DFT results

When tetragonal Cu2BeI4 (I-42m) is calculated with r²SCAN, the conventional cell volume (14 atoms) is 415.5 Å³ and the volume per atom is 29.68 Å³.